First-principles data

- orthorhombic CuIr<sub>2</sub>Gd<sub>2</sub> in Immm, No. 71: r2SCAN meta-GGA Gd 5d partial density of states at the Fermi level per eV per Gd atom 0.48, Gd 4f partial density of states at the Fermi level per eV per Gd atom 0.019, Ir 5d partial density of states at the Fermi level per eV per Ir atom 0.46, Cu 3d partial density of states at the Fermi level per eV per Cu atom 0.19
- hexagonal Bi<sub>2</sub>PtMg<sub>6</sub> in P-62m, No. 189: r2SCAN meta-GGA Pt 5d partial density of states at the Fermi level per eV per Pt atom 0.087, Bi 6s partial density of states at the Fermi level per eV per Bi atom 0.011, Bi 6p partial density of states at the Fermi level per eV per Bi atom 0.85
- orthorhombic Al<sub>9</sub>Co<sub>3</sub>U<sub>2</sub> in Cmcm, No. 63: r2SCAN meta-GGA U 6d partial density of states at the Fermi level per eV per U atom 0.24, U 5f partial density of states at the Fermi level per eV per U atom 1.31, Co 3d partial density of states at the Fermi level per eV per Co atom 0.31, Al 3p partial density of states at the Fermi level per eV per Al atom 0.070
- Ti4Rh3Ir in P4/mmm: r2SCAN meta-GGA Ti 3d partial density of states at the Fermi level per eV per Ti atom 1.53, Rh 4d partial density of states at the Fermi level per eV per Rh atom 0.52, Ir 5d partial density of states at the Fermi level per eV per Ir atom 0.43